Within DFT-r2SCAN, monoclinic Na$_2$Ca$_3$PuS$_6$ (C2/m, No. 12) is found to have an effective mass of holes at 5° to the ab-plane normal of 0.70 mₑ, a m$_h$* (5° from a) of 2.1 mₑ and a b-axis hole mass m$_h$,b of 2.2 mₑ.